First-principles data

Within PET-OMat-S (machine-learned potential), monoclinic Pb2Cd2P3Sb (#5) is found to have a lowest optical-branch frequency at the BZ center (negative for an imaginary mode) of 39.69 1/cm.
tetragonal BiAu2Sr2 (#127) was studied in r²SCAN+rVV10, where its CIELAB lightness L* equals 79, its a* coordinate in CIELAB color space equals -1, its b* coordinate in CIELAB colour space equals 13 and its metric chroma C*ab equals 13.
Within r2SCAN, orthorhombic Al2PSbO8 (#65) is found to have a lowest optical-branch frequency at the BZ center (negative for an imaginary mode) of 180.2 1/cm.
Within HSE06, a substitutionally disordered alloy of ZnSn0.25Ge0.75As2 (#122) is found to have an Eg to the CB edge at the BZ-boundary k-point (0.5, 0.5, 0) of 1.30 eV.
orthorhombic CrCe2N3 (#71) was studied in r2SCAN, where its ⟨q_Bader⟩(Ce) equals 1.89 e, its ⟨q_Bader⟩(Cr) equals 1.03 e and its ⟨q_Bader⟩(N) equals -1.60 e.
Within r²SCAN+rVV10, Pb(001) on VB(101) (CrB structure) is found to have a work of separation of 1.60 J m⁻², a W_adh (upper limit 2 × metal surface energy) of 0.93 J m⁻², a wetting angle of 0 ° and a vertical distance across the interface of 2.03 Å.
tetragonal IrCrAlO6 (#102) was studied in r²SCAN+U, where its Cr NQCC (absolute value) equals 10.0 MHz and its highest nuclear quadrupole resonance frequency of chromium equals 5.43 MHz.
trigonal NbZrHfN3 (#156) was studied in r²SCAN-L, where its density of states N(E) averaged over approximately EF ± 0.2 eV equals 0.349 states/eV per atom.
monoclinic InCu5 (#12) was studied in HSE06, where its V/N equals 14 Å3/atom.
amorphous silicon lanthanum aluminum oxynitride (La/(Si+La+Al) = 0.19, Al/(Si+La+Al) = 0.14, N/(N+O) = 0.3) was studied in r²SCAN+rVV10 (remark: a learned potential made the glass), where its harmonic specific heat at 100 K equals 0.195 J/(g K), its harmonic specific heat at 150 K equals 0.308 J/(g K), its harmonic specific heat at 200 K equals 0.405 J/(g K), its harmonic specific heat at 250 K equals 0.485 J/(g K), its harmonic specific heat at 300 K equals 0.552 J/(g K) and its harmonic specific heat at 400 K equals 0.649 J/(g K).
rhombohedral BePbK2Br6 (#146) was studied in r²SCAN shifted to the HSE06 gap + spin-orbit coupling, where its direct-transition absorption onset at α = 1 × 10⁴ cm⁻¹ equals 4.25 eV, its calculated optical absorption onset relative to Eg equals 0.10 eV, its direct-transition absorption onset at α = 10 × 10⁴ cm⁻¹ equals 4.25 eV, its direct absorption coefficient at 589 nm equals 0.00 per μm and its ideal solar cell efficiency for a 0.5 μm thick absorber with direct absorption only equals 0.0 %.
Within DD-RSH-CAM, the La_i defect in low-temperature WLa2O6 is found to have a (3+/2+) charge transition level above the VBM of 3.92 eV and a (3+/2+) charge transition level below the CBM of 1.88 eV.
tetragonal RuAgO4 (#88) was studied in r2SCAN, where its Ru–O nearest-neighbor distance equals 1.74 Å and its Ag–O nearest-neighbor distance equals 2.42 Å.
Within r2SCAN, orthorhombic Nb3Ta2Ge (#65) is found to have a mean Ta–neighbor distance (8 nearest neighbors) of 2.845 Å.
monoclinic SnZnCa2 (#11) was studied in r2SCAN, where its plasma frequency ωp equals 0.54 eV, its rms band velocity at the Fermi level equals 2.51 ×10⁵ m/s, its resistivity–mean free path product (ρλ) equals 476 ×10⁻¹⁶ Ω m², its minimum plasma frequency equals 0.30 eV, its max. plasma freq. equals 0.71 eV and its ρλ along the most favorable axis equals 329 ×10⁻¹⁶ Ω m².
tetragonal Sn2ZnSr2OS6 (#113) was studied in revPBE+D3, where its lattice constant a equals 9.613 Å and its unit-cell parameter c equals 6.301 Å. In experiments on Sn2ZnSr2OS6 (P-421m), a = 9.664, c = 6.33 Å (tetragonal).